Computed values

When V2MnAg2SrO8 (C2/c) is calculated with r2SCAN+U fit to orders, the magnon bandwidth W from a fit to the energies of magnetic configurations is 1 meV, the θ_CW (fit to energies of magnetic configurations) is 8 K and the magnon stiffness by total-energy mapping analysis is 2 meV Å².